First-principles data

aluminium titanate [Pnma] / r²SCAN / V/N 10 Å³/atom